Calculated properties

## GdNi2As2 in I4/mmm, tetragonal
DFT-r2SCAN results
magnitude of the Ni quadrupole coupling constant: 5.78 MHz
highest zero-field quadrupole resonance frequency of the Ni nuclei: 2.89 MHz
As-site V_zz: 15.3 ×10²¹ V/m²
EFG asymmetry parameter η at the As site: 0.00
magnitude of the As quadrupole coupling constant: 115 MHz
highest zero-field quadrupole resonance frequency of the As nuclei: 57.6 MHz

## Ag3SbI2Cl6 in C2/m, monoclinic
r2SCAN+rVV10 results
magnitude of the I quadrupole coupling constant: 470 MHz
highest zero-field quadrupole resonance frequency of the I nuclei: 132 MHz

## Mg2NiPdAs2 in Ibam, orthorhombic
DFT-r2SCAN results
magnitude of the Ni quadrupole coupling constant: 13.0 MHz
highest zero-field quadrupole resonance frequency of the Ni nuclei: 7.28 MHz
As-site V_zz: -8.19 ×10²¹ V/m²
EFG asymmetry parameter η at the As site: 0.01
magnitude of the As quadrupole coupling constant: 61.6 MHz
highest zero-field quadrupole resonance frequency of the As nuclei: 30.8 MHz

## CuCo2F9 in C2, monoclinic
r2SCAN+U results
magnitude of the Co quadrupole coupling constant: 200 MHz
highest zero-field quadrupole resonance frequency of the Co nuclei: 42.7 MHz